Calculated properties

Compound, Theory, Remark, Electron barrier [eV], Hole barrier [eV]
Ti₃Rh₅/6H-SiC(0001) interface, r2SCAN with HSE06 band edges, this method failed its lab check, 1.06, 1.85